Crystal, Space group, Theory, Remark, Magnetization M [Bohr magnetons per atom]
CsPb2F5, I4/mmm, r2SCAN meta-GGA, -, 0.00
hexagonal SmPdSn, P-62m, DFT (PBE), 4f moments left out, 0.00
Ra3CeNiO6, R-3c, r2SCAN meta-GGA, -, 0.00
monoclinic Sr2Co2O5, Cc, r2SCAN meta-GGA, -, 0.89
rhombohedral CaNiTc2O6, R3, r2SCAN+U, -, 0.20
orthorhombic HfWTiO6, Imm2, HSE06 hybrid DFT, -, 0.22
BaAlF5, P21/m, r2SCAN meta-GGA, -, 0.00
tetragonal Ta3Ir7Cu10, P4/mmm, DFT (PBE), -, 0.00
layered LiFeO2, R-3m, r2SCAN+U, -, 0.00
monoclinic Rb3CuTiO4, C2/m, r2SCAN meta-GGA, -, 0.00
tetragonal Cs2MnCl4, I4/mmm, DFT (PBE), -, 0.00
rhombohedral NaVN2, R-3m, DFT (PBE), -, 0.00
rhombohedral KNaTa2O6, R-3, r2SCAN meta-GGA, -, 0.00
RbLiCd3S4, Cm, r2SCAN meta-GGA, -, 0.00
monoclinic Rb4ZnO3, C2/c, DFT (PBE), -, 0.00
Ba2RhSbO6, Fm-3m, r2SCAN meta-GGA, -, 0.00
orthorhombic MgZrF6, Imma, r2SCAN meta-GGA, -, 0.00
rhombohedral Pd3InBiSe2, R-3m, r2SCAN meta-GGA, -, 0.00
tetragonal CaPdCuGe2, I-4m2, DFT (PBEsol), -, 0.00
tetragonal Li2CrH4, I4/mmm, r2SCAN meta-GGA, -, 0.57
rhombohedral Li3Fe3TiO8, R-3m, r2SCAN meta-GGA, -, 0.33
tetragonal BaPtBiF, P4/nmm, r2SCAN meta-GGA, -, 0.00
cubic LiBeGe, F-43m, r2SCAN meta-GGA, -, 0.00
tetragonal Cs2KMnF6, I4/mmm, r2SCAN+rVV10, the magnetic order is undecided, 0.40